Computed values

YPd2Au3 in Imm2; r2SCAN; rigidity modulus: 47.2 GPa; Young's modulus: 127 GPa; negative ratio of transverse to axial strain: 0.35; mass per unit volume: 13.4 g/cm^3; bulk modulus of elasticity: 140 GPa; Ranganathan–Ostoja-Starzewski anisotropy index: 0.59
trigonal GeSb4Te7, uniaxially strained by +2.4% along [1-100]; HSE06; calculated direct band gap: 0.394 eV
monoclinic Sr3CaSn4O12 in Pm; r2SCAN; elastic constant C46: -1.1 GPa
monoclinic MgGa2V3O8 in C2/m; r2SCAN; hull distance: 0.0 meV/atom; cohesive energy: 5.66 eV atom⁻¹; mass per unit volume: 5.11 g/cm^3
BaAu3Bi in C2/m; r2SCAN+rVV10; occupation n_6p per Bi atom: 3.7; DOS-weighted average of E − E_F over occupied Bi 6p states: -2.99 eV
rhombohedral Ti5Zn2C3 in R-3m; r2SCAN; real part of the relative permittivity at 633 nm: 4.2; imaginary permittivity ε″ at 633 nm: 12
tetragonal SmRuGe in P4/nmm; HSE06; density of states N(E) averaged over approximately E_F ± 0.2 eV: 0.306 states/eV per atom; spin polarization P close to the Fermi level: 70.11 %; maximum local spin moment: 5.809 Bohr magnetons
I4/mmm Mn2Au(001) on R-3m MgAl2Se4(0001); r2SCAN+rVV10 (remark: this method failed a lab check: work of separation); work of separation: 0.390 J/m2
Na6MnS4 in P63mc; r2SCAN; separation of the two highest valence bands in the VBM spin channel: 0.00 eV
triclinic Cs2Th(SH)2S2 in P-1; r2SCAN+rVV10; ⟨V_Bader⟩(Cs): 38.1 Å³; ⟨V_Bader⟩(Th): 21.0 Å³; ⟨V_Bader⟩(H): 7.2 Å³; ⟨V_Bader⟩(S): 34.9 Å³
monoclinic Ti2Ta4Al3C3 in C2/c; r2SCAN; occupation n_3d per Ti atom: 2.9; DOS-weighted average of E − E_F over occupied Ti 3d states: -2.50 eV; occupation n_5d per Ta atom: 3.9; DOS-weighted average of E − E_F over occupied Ta 5d states: -3.32 eV; occupation n_3p per Al atom: 2.3; DOS-weighted average of E − E_F over occupied Al 3p states: -3.13 eV
orthorhombic Ca5La3Ni2Ti4N12 in Amm2; r2SCAN (remark: the magnetic order is undecided); site magnetic moment (max.): 0.55 Bohr magnetons; saturation magnetic polarisation J_s: 0.03 T; absolute value of the spin polarization at E_F: 79 %; FM stabilisation energy against the most favourable competing order: 0.0 meV per magnetic atom